Computed values

Q: What does r²SCAN+rVV10 and r²SCAN give for RbTbCdTe3 in Cmcm?
A: The hole Frohlich coupling is 1.62, the hole polaron binding is 27 meV, the hole polaron mass is 0.59 m_e and the mean longitudinal polar phonon is 17 meV.

Task: estimate the r2SCAN meta-GGA result for barium platinate (BaPtO3) in P6_3mc.
Answer: hole Frohlich coupling 5.92 and mean longitudinal polar phonon 33 meV

Q: What does r2SCAN meta-GGA give for barium squarate (BaC4O4) in I4/mcm?
A: The hole Frohlich coupling is 5.88 and the mean longitudinal polar phonon is 41 meV.

Q: What does r²SCAN+rVV10 and r²SCAN give for PtSnSe4 in C2/m?
A: The hole Frohlich coupling is 0.375, the hole polaron binding is 7.5 meV, the hole polaron mass is 0.40 m_e and the mean longitudinal polar phonon is 20 meV.

Q: What does r²SCAN+rVV10 and r²SCAN give for orthorhombic thallium(I) bromide?
A: The hole Frohlich coupling is 2.75, the hole polaron binding is 42 meV, the hole polaron mass is 0.79 m_e and the mean longitudinal polar phonon is 15 meV.

Q: What does r²SCAN+rVV10 and r²SCAN give for BiSb3Te6 in R-3m?
A: The hole Frohlich coupling is 0.211, the hole polaron binding is 3.2 meV, the hole polaron mass is 0.11 m_e and the mean longitudinal polar phonon is 15 meV.

Q: What does r2SCAN meta-GGA give for CaAsP in C2?
A: The hole Frohlich coupling is 0.494, the hole polaron binding is 12 meV, the hole polaron mass is 0.59 m_e and the mean longitudinal polar phonon is 24 meV.

Q: What does r²SCAN+rVV10 and r²SCAN give for IrSbSe4 in C2/m?
A: The hole Frohlich coupling is 0.473, the hole polaron binding is 9.2 meV, the hole polaron mass is 0.58 m_e and the mean longitudinal polar phonon is 19 meV.